Calculations on NbWSe5 (P21/m) with rev-vdW-DF2 yield an average nearest-neighbor distance at the 6-coordinate W site of 2.597 Å.